Li (lithium metal) [Im3̄m]; optB88-vdW; conventional cell volume (2 atoms) 39.51 Å³
LiMnOF [P3m1]; r2SCAN+U; unit cell volume (4 atoms) 48.96 Å³
ThGeTe [I4/mmm]; r2SCAN; unit cell volume (12 atoms) 329.4 Å³; volume per atom 27.45 Å³
Ni₃Pd₃Si₂B [P6̄2m]; r2SCAN; volume of the unit cell 104.8 Å³; number of formula units Z 1
KNa₃H₂O₂Cl₂ [Pm]; LDA; conventional cell volume 150.8 Å³; number of formula units Z 1; volume per atom 15.08 Å³
Ba₅(BO₃)₃F [Pnma]; optB88-vdW; conventional cell volume 1163 Å³; number of atoms in the cell 72
MgMnF₆ [P312]; PBEsol; cell volume (Z = 1) 88.43 Å³
SrV₂O₆ (strontium metavanadate) [Pbcn]; HSE06; unit cell volume (36 atoms) 445.0 Å³
alpha-germanium monotelluride [R3m]; rSCAN; unit cell volume (hexagonal axes) 169.0 Å³; number of formula units Z 3
Cr2Ta2C3 [C2/m]; PBEsol; volume of the conventional unit cell 149.1 Å³; number of atoms in the cell 14
Sc₂Ir₂Zn [Immm]; PBEsol; cell volume (10 atoms) 172.2 Å³; volume per atom 17.22 Å³
hcp potassium metal [P6₃/mmc]; PBE; cell volume V 146.9 Å³; number of atoms in the cell 2
In₅P₄Sb [I4̄m2]; PBEsol; cell volume V 541.7 Å³; number of atoms in the cell 20
BaAu3As3 [Pm-3n]; r2SCAN+rVV10; volume of the conventional unit cell (14 atoms) 355.2 Å³
rock salt potassium iodide; PBEsol; unit-cell volume 340.6 Å³; number of atoms in the cell 8; volume per atom 42.58 Å³
NiGe (nickel germanide) [P6₃/mmc]; BEEF-vdW; volume of the unit cell (4 atoms) 57.82 Å³; volume per atom 14.46 Å³